First-principles data

Calculations on S4 Sn1 Y5 in I4/m with r2SCAN yield a cell volume V of 460.6 Å³ and a number of formula units Z of 2.
With revPBE0, we obtain for nickel carbodiimide (NiCN2) in R-3m a cell volume V (hexagonal axes, Z = 3) of 123.3 Å³.